According to PBEsol, the (11-20) face of ReZnF6 (No. 148) (7.8 Å thick film) has a largest atomic spin magnetic moment of 1.683 Bohr magnetons. At the r²SCAN level, SmLiP4O12 (No. 15) shows an electron effective mass of 0.55 m_0. According to r²SCAN, CuZrGeAs (No. 129) has a ΔH_f of -0.7 eV/atom. At the an estimate of Ce³⁺'s light (r2SCAN+U ΔSCF and a learned potential's force constants, scaled to measurement) level, Ga2Mg2BaN4 (No. 83) shows an estimated E_em (Ce³⁺, 5d→4f) of 2.18 eV. At the r²SCAN level, Cd2Si2As3P (No. 5) shows a V_zz at the Cd nucleus of 6.33 ×10²¹ V/m², a Cd quadrupolar asymmetry parameter η_Q of 0.20, a V_zz at the Si nucleus of -0.28 ×10²¹ V/m², a Si quadrupolar asymmetry parameter η_Q of 0.56, a V_zz at the P nucleus of -5.14 ×10²¹ V/m² and a P quadrupolar asymmetry parameter η_Q of 0.83. According to r²SCAN, Ca5GeP2 (No. 140) has a D_calc of 2.66 g/cm^3, a crystal binding energy relative to isolated atoms of 3.68 eV/atom and a N(E_F) of 0.062 per eV per atom. At the r2SCAN+rVV10 with HSE06 band edges level, As_Se in DyNaSe2 (No. 166) (at the defect's most favorable μ limit) (remark: further charges may be stable) shows a formation energy with the Fermi level at midgap of 0.86 eV. According to r2SCAN+rVV10, Ge31NbTe8Se24 (No. 160) has a calculated VBM–CBM gap of 0.1 eV. At the HSE06 level, Ti on Zr's site in amorphous Zr2Al2O7 (remark: this method missed its lab check; a learned potential made the glass; only 3 of 6 sites gave a value) shows a σ[ε_vert(+1→0) − E_VBM] over sites of 0.34 eV and a σ[ε_vert(-2→-1) − E_VBM] over sites of 0.22 eV. At the HSE06 level, Mn3VNb2 (No. 123) (ε_biax = +1% in the (110) plane) shows a calculated VBM–CBM gap of 0.0 eV. According to r²SCAN, the (100) surface of AgSbS2 (Pnma) (12.3 Å film) has a surface energy γ of 0.4 J m⁻². According to r²SCAN, Ca2YP (Immm) has a maximum local magnetic moment of 0.06 Bohr magnetons, a net magnetization of 0.02 T and an unsigned degree of spin polarisation at E_F of 18 %. According to r²SCAN, the (103) surface of CaCu6In6 (Immm) has a surface energy γ of 0.9 J m⁻². At the r2SCAN+rVV10 level, Cr2Ta2O11 (R-3m) shows a calculated derivative of the smallest direct gap with respect to ln V of 0.31 eV and a B of 24.8 GPa. At the r²SCAN level, neutral V_Mn in ZnMn3N antiperovskite (under manganese-rich conditions) shows an unrelaxed defect formation energy of 1.09 eV and a total magnetic moment change ΔM of 3.9 Bohr magnetons. At the r2SCAN+SOC level, ordered LaTe0.5S0.5 (No. 160) (remark: doubtful: it includes the strain energy of another functional's geometry) shows a ΔH_f of -2.1 eV/atom.